LaMnGa₄ in Cmcm by r2SCAN meta-GGA -> mean Bader atomic volume of lanthanum 22.0 Å^3, mean Bader atomic volume of manganese 14.6 Å^3, mean Bader atomic volume of gallium 19.9 Å^3
monoclinic WO3 in P21/c, electrons by r2SCAN + spin-orbit coupling -> S at carrier concentration 1e+18 cm⁻³ and T = 600 K -606 μV/K, S at carrier concentration 1e+19 cm⁻³ and T = 600 K -408 μV/K, S at carrier concentration 1e+20 cm⁻³ and T = 600 K -215 μV/K, S at carrier concentration 1e+21 cm⁻³ and T = 600 K -58 μV/K
PtSnTe in Pca21 by r2SCAN+rVV10 -> enthalpy of formation -0.58 eV per atom
Cs₃Rb₂PuF₉ in P-3m1 by r2SCAN+U -> Pu–F nearest-neighbor distance 2.16 Å, Rb–F nearest-neighbor distance 2.67 Å, Cs–F nearest-neighbor distance 2.86 Å
MnIrCuGa in F-43m by r2SCAN meta-GGA -> absorptive part of the interband relative permittivity at 0.5 eV 42, absorptive part of the interband relative permittivity at 0.75 eV 31, absorptive part of the interband relative permittivity at 1 eV 34, absorptive part of the interband relative permittivity at 1.25 eV 35, absorptive part of the interband relative permittivity at 1.5 eV 26, absorptive part of the interband relative permittivity at 2 eV 25
melt-quenched amorphous SiO₂-K₂O-P₂O₅ (molar ratio 66.7:20:13.3) by r2SCAN+rVV10 (remark: a learned potential made the glass) -> Cahill-Pohl lower limit to the thermal conductivity at 300 K 0.77 W/m·K, Cahill–Pohl κ_min in the high-temperature limit 0.83 W/m·K, longitudinal speed of sound 4.32 km/s, transverse sound speed cT 2.48 km/s
amorphous B60N30C10 at 2.279 g/cm³ by r2SCAN+rVV10 (remark: a learned potential made the glass) -> elastic modulus 235.043 GPa, mean coordination number (MCN) 3.553, bond length averaged over all bonds 1.569 Å, formation energy relative to the pure elements -0.415 eV per atom, P -1.616 GPa
Tl₂MoO₄ in C2 by r2SCAN meta-GGA (remark: signs depend on the cell's orientation) -> ionic Pockels coefficient r61 -2.19 pm/V, ionic Pockels coefficient r22 1.26 pm/V, ionic Pockels coefficient r32 0.78 pm/V, ionic Pockels coefficient r43 -1.38 pm/V, ionic Pockels coefficient r12 -0.10 pm/V, ionic Pockels coefficient r63 -0.71 pm/V
SrCaGa4 in Imm2 by r2SCAN meta-GGA -> elastic modulus c44 40.6 GPa, elastic modulus c55 49.1 GPa, elastic modulus c66 39.9 GPa
V₄W in R-3m by r2SCAN meta-GGA -> bulk modulus B 186 GPa
Sr2Sb2O5 in Pnma by r2SCAN meta-GGA -> average electron effective mass 0.58 m_0
CdIn₂SiO₆ in R3 by MACE-MPA-0 (machine-learned potential) -> enthalpy of formation -1.88 eV per atom
Cu2HfGa in P63/mmc by r2SCAN meta-GGA -> bulk modulus B 148 GPa
Cr₃MnB₈ in R-3m by r2SCAN meta-GGA -> volume 7.8 Å^3/atom
HfVB₂ in Amm2 by r2SCAN meta-GGA -> mean Bader atomic volume of hafnium 12.6 Å^3, mean Bader atomic volume of vanadium 10.7 Å^3, mean Bader atomic volume of boron 10.4 Å^3
In₂AsP in I-42d, oxygen on the phosphorus site by r2SCAN+rVV10 with HSE06 band edges -> unpaired-spin count for q = +1 0.00, unpaired-spin count for q = 0 1
Pb₂NbTaO₆ in P4/mmm, external pressure of 12 GPa by HSE06 hybrid DFT -> calculated energy gap 0.00 eV
Ta₃MoSi₂(110) in Fmm2, 8.7 Å thin film by r2SCAN+SOC (remark: doubtful: it includes the strain energy of another functional's geometry) -> surface energy 2.60 J/m^2
Na2WO4 in Fd-3m by r2SCAN+U -> shear modulus G 34 GPa, Young's modulus E 86 GPa
Sc2Ir2Zn in Immm by r2SCAN meta-GGA -> mean Bader atomic volume of scandium 10.7 Å^3, mean Bader atomic volume of iridium 25.8 Å^3, mean Bader atomic volume of zinc 14.5 Å^3
TlYCl4 in C2/c by r2SCAN+rVV10 shifted to the HSE06 gap -> threshold energy for direct absorption of 1 per micrometer 5.11 eV, calculated blueshift of the absorption onset from the bandgap 0.17 eV, threshold energy for direct absorption of 10 per micrometer 5.48 eV, α_dir(589 nm) 0.00 per μm, ideal solar conversion efficiency of a 0.5 micron thick PV cell without phonon-assisted absorption 0.0 %
MgZnS₂ in Pna2₁, calculated at 600 K by r2SCAN meta-GGA -> percentage ratio of third-order to harmonic forces under classical thermal sampling 30, percentage contribution of four-phonon processes to the scattering of heat-carrying phonons 16, percentage contribution of tunneling to thermal conductivity 5
BaBeSbH in P3m1 by TASK -> calculated Eg (direct) 2.865 eV
Cu₆RhF₁₂ in R-3 by r2SCAN+U -> Cu 3d projected DOS at the Fermi level (states/eV per Cu atom) 1.10, Rh 4d projected DOS at the Fermi level (states/eV per Rh atom) 0.21, F 2p projected DOS at the Fermi level (states/eV per F atom) 0.092
CsNiNbO₂F₄ in C2 by r2SCAN+U -> enthalpy of formation -2.89 eV per atom
melt-quenched amorphous Al₂O₃-SiO₂-Ta₂O₅ (molar ratio 36.8:49.6:13.5) by a learned potential -> ρ 3.525 g cm⁻³, atom density 71.41 atoms/nm³, average cation coordination number 4.357
CaLiIn₅ in P4/mmm by PET-MAD-S 1.6 (machine-learned potential) (remark: without LO-TO splitting) -> ω_max(Γ) 361 1/cm
YbMnSi in Pnma by r2SCAN meta-GGA -> shear modulus G 51.5 GPa, Young's modulus E 123 GPa, Poisson ratio 0.20, mass density 7.41 g cm⁻³, hydrostatic bulk modulus 67.2 GPa, universal anisotropy factor AU 0.54
CrNi₆Rh in Fmmm by r2SCAN meta-GGA -> shear modulus G 99.5 GPa, Young's modulus E 256 GPa, Poisson ratio 0.29, mass density 9.30 g cm⁻³, hydrostatic bulk modulus 199 GPa, universal anisotropy factor AU 0.88
C11H15N3OS in P-1 by HSE06 hybrid DFT -> calculated smallest direct band-gap energy Eg,dir 3.73 eV, calculated Eg (with SOC) 3.73 eV
Zn₈TeSe₇ in F-43m, aluminum on the zinc site, Wyck. 16e, frac. coords 0.13 0.13 0.13, defect's lowest-energy growth limit by r2SCAN with HSE06 band edges (remark: further charges may be stable) -> defect formation energy with EF halfway between the VBM and CBM -0.26 eV
Si, substitutional nitrogen atom neighboring nitrogen at an interstitial site by HSE06 hybrid DFT -> M_tot (q = 0) 0 μB